| Compound | Space group | Case | Method | Result |
|---|---|---|---|---|
| Mg$_{4}$STe$_{3}$ | Cm, no. 8 | under biaxial strain of -1% in the (001) plane | LDA | ΔE vs. the undeformed cell 0.904 meV per atom; mean biaxial stress (tension positive) -0.486 GPa |
| KAsP$_{2}$O$_{7}$ | P2$_{1}$/c, no. 14 | - | r2SCAN | calculated density 2.95 g cm⁻³; E$_{compound}$ − E$_{competing}$ phases 27 meV per atom; cohesive energy of the solid 4.87 eV per atom |